First-principles data

2H-moly disulfide, P dopant on a S site neighboring a Ta dopant on a Mo site
functional: HSE06
trap depth Ec − Et (0/-): 1.28 eV
trap level Et − Ev (-/2-): 0.57 eV
trap depth Ec − Et (-/2-): 0.86 eV

rhombohedral Cd2Ga3CrO8 in #166
functional: r²SCAN+SOC
anisotropy constant K: -0.10 MJ/m³
magnetocrystalline anisotropy (MCA): -0.10 meV per magnetic atom